Computed values

formula  symmetry  system  theory  remark  result
BaAg2GeSe4  I222  holes  HSE06 + spin-orbit coupling  -  Seebeck coefficient at 900 K (doping 1e+18 per cm³) 499 μV/K; Seebeck coefficient at 900 K (doping 1e+19 per cm³) 316 μV/K; Seebeck coefficient at 900 K (doping 1e+20 per cm³) 140 μV/K
monoclinic Co₂Fe₂Pd  C2/m, No. 12  -  optPBE-vdW  -  magnetic moment 1.8 μB/atom
CsTlHgS2  P2/c  -  r2SCAN+rVV10  -  field gradient Vzz (S) 13.3 ×10²¹ V/m²; field gradient's asymmetry (S) 0.34; quadrupole coupling size (S) 22.3 MHz; highest NQR line (S) 11.4 MHz
tetragonal CsCu₄S₃  P4/mmm, No. 123  -  DFT-r2SCAN  -  theoretical band gap 0.0 eV
tetragonal CuNbPtRh  I4̄m2, No. 119  -  DFT-r2SCAN  -  electrons per atom (filled shells, Cu 3d) 9.7; band centre from the Fermi level (filled shells, Cu 3d) -2.97 eV
tetragonal Li₄O₅U  I4/m, No. 87  -  DFT-r2SCAN  -  theoretical band gap 2.4 eV
rhombohedral Ce₂H₄Te  R3̄m, No. 166  -  MACE-MPA-0 (machine-learned potential)  -  lowest optical phonon at the zone centre (negative if imaginary) 76.68 cm⁻¹
monoclinic AgCl₈Na₂Pa  P2/m, No. 10  -  r2SCAN+rVV10  -  electron density of states mass 28 m_e; effective density of conduction states at 300 K 3.7e+21 per cm³; distance to the next conduction band 0.19 eV; hole mass 2.2 m_e; hole density of states mass 3.9 m_e; effective density of valence states at 300 K 1.9e+20 per cm³
MgCu9In2  R-3m  -  DFT-r2SCAN  -  colour CIELAB (L*) 86; colour CIELAB (a*) 1; colour CIELAB (b*) 2; colour CIELAB (C*) 2
BaZn3(BO3)2F2  P-3  -  DFT-r2SCAN  -  volume 11 Å³/atom
monoclinic Cu₂GeS₃  -  holes  HSE06 + spin-orbit coupling  -  highest power factor over relaxation time (300 K) 15 ×10¹⁰ W/(m K² s); highest power factor over relaxation time (600 K) 40 ×10¹⁰ W/(m K² s); highest power factor over relaxation time (900 K) 61 ×10¹⁰ W/(m K² s)
Y2Ir2Cu  C2/c  -  DFT-r2SCAN  -  field gradient Vzz (Y) 7.92 ×10²¹ V/m²; field gradient's asymmetry (Y) 0.54; field gradient Vzz (Cu) -3.99 ×10²¹ V/m²; field gradient's asymmetry (Cu) 0.39; quadrupole coupling size (Cu) 21.2 MHz; highest NQR line (Cu) 10.9 MHz
tetragonal SSb₄SeSr₈  I4̄, No. 82  -  DFT-HSE06  -  theoretical least direct gap 1.70 eV
trigonal CdHg₅Se₃Te₃  P3m1, No. 156  -  DFT-PBEsol  -  lowest optical phonon at the zone centre (negative if imaginary) 14.79 cm⁻¹
Cr2MnAuN  Pmm2  -  DFT-r2SCAN  metallic, and in good metals electrons carry most of the heat  bulk over shear modulus 1.65; longitudinal sound speed 5.24 km/s; transverse sound speed 3.03 km/s; mean sound speed 3.36 km/s; Debye temperature 426 K; minimum lattice thermal conductivity 1.1 W/(m K)
Y4N2S3  Pnnm  -  DFT-r2SCAN  -  bulk modulus 75 GPa
ThS2  Fm-3m  neutral Th vacancy, 48-atom cell  N12  doubtful: the moment doesn't fit the electron count, so bands are partly filled on this k-mesh  net spin moment of the cell 3.551 μB; largest spin moment on one atom 0.210 μB
BaZnSe2  Pnma  -  r2SCAN+rVV10 and r2SCAN  -  electron Frohlich coupling 1.92; electron polaron binding 42 meV; electron polaron mass 0.76 m_e; mean longitudinal polar phonon 22 meV
Cu2HfTe3  C2/m  Al on Hf's site, in the growth that favours it most  r2SCAN with HSE06 band edges  -  formation energy with Fermi level at valence band top (charge 0) 0.77 eV; formation energy with Fermi level at valence band top (charge -1) 0.79 eV
Zr2N2Se  P63/mmc  -  HISS  -  theoretical band gap 1.6 eV
monoclinic Ca₂O₇Ta₂  C2/m, No. 12  Caᵢ  r2SCAN with HSE06 band edges  further charges may be stable  zero phonon line (hole capture at charge +1) 4.76 eV; relaxation energy (hole capture at charge +1) 0.78 eV; mean phonon energy (hole capture at charge +1) 75 meV; lower bound on the Huang Rhys factor (hole capture at charge +1) 10.4; classical barrier to nonradiative capture (hole capture at charge +1) 5.05 eV; emission peak if radiative (hole capture at charge +1) 3.98 eV
monoclinic ORhSe  C2/c, No. 15  -  r2SCAN+rVV10  the magnetic order is undecided  magnetic moment 0.1 μB/atom
orthorhombic AlInS₃  Cmc2₁, No. 36  -  r2SCAN+rVV10 and r2SCAN  -  elastic constant (C11) 119 GPa; elastic constant (C12) 20.7 GPa; elastic constant (C13) 32.6 GPa; elastic constant (C22) 39.4 GPa; elastic constant (C23) 12.4 GPa; elastic constant (C33) 126 GPa
trigonal AlInO₆Te  P3̄1c, No. 163  -  DFT-r2SCAN  -  shear modulus 93.6 GPa; Young's modulus 239 GPa; Poisson ratio 0.28; density 6.10 g/cm³; hydrostatic bulk modulus 176 GPa; universal anisotropy index 0.18